When Rb3Tl3PtO8 (R-3m) is calculated with r2SCAN, the nearest-neighbour bond length d(Pt–O) is 2.03 Å, the nearest-neighbour bond length d(Tl–O) is 2.29 Å and the nearest-neighbour bond length d(Rb–O) is 2.84 Å.
When Ca2AgCuF8 (P-1) is calculated with r²SCAN and HSE06, the ion-clamped dielectric constant is 2.41, the ionic permittivity is 4.14, the refractive index is 1.55, the birefringence Δn is 0.155, the sub-bandgap reflectance is 0.047 and the high-frequency polarizability α∞ is 12.2 Å³ per formula unit.
We ran r2SCAN on LaCdB5O10 (P2_1/c) and found that its electron density-of-states effective mass is 3.0 m0, its effective density of states at the conduction band edge at 300 K is 1.3e+20 per cm³, its gap to the next-higher conduction band is 0.00 eV, its hole effective mass mh* is 11 m0, its valence-band density-of-states effective mass is 9.5 m0 and its effective valence band density of states (300 K) is 7.4e+20 per cm³.
We ran r2SCAN on RhAsS (Pca21) and found that its band gap pressure coefficient is 20.5 meV/GPa, its calculated V(dE_g/dV) is -3.19 eV, its calculated change in the smallest direct energy gap per unit volumetric strain is -2.64 eV and its bulk modulus under hydrostatic loading is 155 GPa.